First-principles data

Sc$_{4}$PdPt$_{2}$Zn (space group R-3m, #166)
functional: r²SCAN
imaginary part of the dielectric constant due to interband transitions at 0.5 eV: 77
imaginary part of the dielectric constant due to interband transitions at 0.75 eV: 39
imaginary part of the dielectric constant due to interband transitions at 1 eV: 19
imaginary part of the dielectric constant due to interband transitions at 1.25 eV: 10
imaginary part of the dielectric constant due to interband transitions at 1.5 eV: 7.3
imaginary part of the dielectric constant due to interband transitions at 2 eV: 5.5

MgSi (space group P-1)
functional: r²SCAN
imaginary part of the dielectric constant due to interband transitions at 3 eV: 28
imaginary part of the dielectric constant due to interband transitions at 5 eV: 6.9

CaAg$_{4}$Au$_{8}$ (space group I4/mmm, #139)
functional: r²SCAN
imaginary part of the dielectric constant due to interband transitions at 0.5 eV: 94
imaginary part of the dielectric constant due to interband transitions at 0.75 eV: 85
imaginary part of the dielectric constant due to interband transitions at 1 eV: 41
imaginary part of the dielectric constant due to interband transitions at 1.25 eV: 24
imaginary part of the dielectric constant due to interband transitions at 1.5 eV: 16
imaginary part of the dielectric constant due to interband transitions at 2 eV: 7.3

La$_{2}$Cu$_{4}$GaGe$_{3}$ (space group P-4m2, #115)
functional: r²SCAN
imaginary part of the dielectric constant due to interband transitions at 0.5 eV: 58
imaginary part of the dielectric constant due to interband transitions at 0.75 eV: 29
imaginary part of the dielectric constant due to interband transitions at 1 eV: 19
imaginary part of the dielectric constant due to interband transitions at 1.25 eV: 14
imaginary part of the dielectric constant due to interband transitions at 1.5 eV: 15
imaginary part of the dielectric constant due to interband transitions at 2 eV: 16

Cu$_{7}$Si (space group Fm-3m, #225)
functional: r²SCAN
imaginary part of the dielectric constant due to interband transitions at 0.5 eV: 138
imaginary part of the dielectric constant due to interband transitions at 0.75 eV: 62
imaginary part of the dielectric constant due to interband transitions at 1 eV: 63
imaginary part of the dielectric constant due to interband transitions at 1.25 eV: 25
imaginary part of the dielectric constant due to interband transitions at 1.5 eV: 13
imaginary part of the dielectric constant due to interband transitions at 2 eV: 12

Sr$_{2}$PdAu$_{3}$Sn$_{4}$ (space group P-4m2, #115)
functional: r²SCAN
imaginary part of the dielectric constant due to interband transitions at 0.5 eV: 56
imaginary part of the dielectric constant due to interband transitions at 0.75 eV: 35
imaginary part of the dielectric constant due to interband transitions at 1 eV: 25
imaginary part of the dielectric constant due to interband transitions at 1.25 eV: 25
imaginary part of the dielectric constant due to interband transitions at 1.5 eV: 15
imaginary part of the dielectric constant due to interband transitions at 2 eV: 9.7

Y$_{2}$Al$_{3}$Ge$_{2}$ (space group C2/m, #12)
functional: r²SCAN
imaginary part of the dielectric constant due to interband transitions at 3 eV: 19
imaginary part of the dielectric constant due to interband transitions at 5 eV: 8.4

Ca$_{2}$LaGa$_{3}$ (space group Cmmm, #65)
functional: r²SCAN
imaginary part of the dielectric constant due to interband transitions at 3 eV: 10
imaginary part of the dielectric constant due to interband transitions at 5 eV: 3.7